Compound & Symmetry & Functional & Remark & Bulk-to-shear modulus ratio & P-wave velocity V_P [km s⁻¹] & Transverse wave speed c_T [km s⁻¹] & Average acoustic velocity [km s⁻¹] & Debye characteristic temperature [K] & Minimum phonon thermal conductivity [W/m-K] \\
\hline
Ca4MgSe5 & R-3m, rhombohedral & r2SCAN+rVV10 & - & 1.52 & 5.20 & 3.08 & 3.41 & 349 & 0.75 \\
Pd12In3Bi & P4/mmm & r2SCAN meta-GGA & metallic, and in good metals electrons carry most of the heat & 3.79 & 4.25 & 1.88 & 2.12 & 249 & 0.69 \\
Bi3NF6 & Pbcm, orthorhombic & r2SCAN meta-GGA & - & 2.04 & 3.63 & 1.97 & 2.20 & 264 & 0.68 \\
C8H6CrO4 & P-1 & r2SCAN+rVV10 & - & 2.33 & 3.15 & 1.65 & 1.84 & 247 & 0.73 \\